DFT results

According to HISS, the hafnium zirconium vanadium germanide HfZrV₆Ge₄ (space group Amm2) (on the lattice of HfZrTi6Ge4) has a mean density of states in a window of roughly ±0.4 eV centred on EF of 0.310 states/eV per atom.
According to r²SCAN+U+rVV10, Al2TiBr8 (space group Pnnm) has a conduction-band effective mass along b of 15 m0, an effective electron mass in the c direction of 31 m0 and an a-axis electron effective mass of 50 m0.